Calculated properties

(010)-oriented CrVO4-type InPO4 surface, terminated by half a layer of In, with 2 O beneath, from the bulk band edges by hybrid DFT (HSE06) => surface electron affinity χ 5.4 eV
rhodonite (Mn4CaSi5O15), (1-11) facet, O-terminated, with Mn (out of MnSiO2), O (out of MnO), Mn (out of MnO), SiO2 (out of MnSiO2), O and O beneath, from the bulk band edges by r²SCAN+U => surface electron affinity χ 2.1 eV
(010)-oriented orthorhombic SnCsF3 surface in Pnma, 4.5-Å-thick slab by hybrid DFT (HSE06) => surface electron affinity χ 0.8 eV
(101)-oriented tetragonal CdGeN2 surface in I-42d, terminated by half a layer of N, with Cd beneath, from the bulk band edges by hybrid DFT (HSE06) => surface electron affinity χ 3.6 eV
(10-14)-oriented rhombohedral VCaO2 surface in R-3m, VCaO2-terminated, with VCaO2 beneath, from the bulk band edges by r²SCAN+U => surface electron affinity χ -0.6 eV
(010)-oriented monoclinic Ca4SrO5 surface in C2/m, 5.1-Å-thick slab by DFT (LDA) => surface electron affinity χ 1.4 eV
(01-18)-oriented rhombohedral SnPbTe2 surface in R3m, Te-terminated, with Pb beneath, from the bulk band edges by r²SCAN+rVV10 => surface electron affinity χ 4.2 eV
(110)-oriented orthorhombic SnMn2S4 surface in Cmmm, terminated by half a layer of MnSn, with 2 S beneath, from the bulk band edges by DFT (r2SCAN) => surface electron affinity χ 5.0 eV
(100)-oriented tetragonal InCuSiS4 surface in I-4, terminated by half a layer of S, with S beneath, from the bulk band edges by DFT (r2SCAN) => surface electron affinity χ 4.6 eV
(11-20)-oriented rhombohedral Cd4HgTe5 surface in R3m, Cd4HgTe5-terminated, with Cd4HgTe5 beneath, from the bulk band edges by r²SCAN+rVV10 => surface electron affinity χ 4.7 eV
(001)-oriented tetragonal Zn3CdSe4 surface in P-4m2, terminated by half a layer of Zn, with Se, Zn, Se and Zn beneath, from the bulk band edges by r²SCAN+rVV10 => surface electron affinity χ 4.2 eV
(100)-oriented orthorhombic MoLaO4 surface in Cmcm, MoLaO4-terminated, with MoLaO4 beneath, from the bulk band edges by hybrid DFT (HSE06) => surface electron affinity χ 3.0 eV
KCN in Pmmn, (101) surface, ending in CN over K, from the bulk band edges by DFT (r2SCAN) => surface electron affinity χ 0.9 eV
CeS2 in P4/nmm, (100) surface, 4.0 Å film by r²SCAN+SOC => surface electron affinity χ 5.8 eV
K2VBr6 in C2/m, (001) surface, 17.8 Å film by hybrid DFT (HSE06) => surface electron affinity χ 5.0 eV
SnZrHfS6, freestanding sheet by hybrid DFT (HSE06) => electron affinity χ 5.7 eV
In3SeF7, point defect V_F^× (site 1 of 3) in a sheet, 33-atom supercell by hybrid DFT (HSE06) (remark: doubtful) => electron affinity χ 4.1 eV
(201)-oriented orthorhombic Sr3BCNCl2 surface in Pnma, terminated by SrCl (out of Sr2CCl), with N, SrB, SrC (out of Sr2CCl) and CCl beneath, from the bulk band edges by DFT (r2SCAN) => surface electron affinity χ 0.8 eV
(010)-oriented orthorhombic NbNa3S4 surface in Fdd2, S-terminated, with S, S and Na beneath, from the bulk band edges by DFT (r2SCAN) => surface electron affinity χ 3.8 eV
(111)-oriented cubic HfPtBa2O6 surface in Fm-3m, terminated by half a layer of Pt, with BaO3 beneath, from the bulk band edges by hybrid DFT (HSE06) => surface electron affinity χ 1.8 eV
(112)-oriented triclinic Nb2Cu3O8 surface in P-1, O-terminated, with O beneath, from the bulk band edges by DFT (r2SCAN) => surface electron affinity χ 6.5 eV
BiSbSeTe2, freestanding sheet by MGGAC (remark: doubtful) => electron affinity χ 4.3 eV
(010)-oriented monoclinic AlY4Cl5 surface in C2/m, 3.7-Å-thick slab by DFT-PBEsol => surface electron affinity χ 3.0 eV
(100)-oriented orthorhombic KIO2F2 surface in Pca21, 12.4-Å-thick slab by mBEEF => surface electron affinity χ 1.9 eV